r²SCAN+rVV10 predicts that orthorhombic AgInSe2 has a volume of the unit cell of 441.9 Å³ and a number of formula units Z of 4.
OFR2 predicts that hexagonal MnPtGa has a cell volume V of 87.60 Å³ and a number of atoms in the cell of 6.
PET-OMAD-S+D3(BJ) (machine-learned potential) predicts that C6H10N22O4 (space group P-1) has a cell volume V of 415.6 Å³ and a number of atoms in the cell of 42.
DFT-r2SCAN predicts that V5NiSi2 (space group P-4m2) has a unit cell volume of 99.28 Å³ and a number of formula units Z of 1.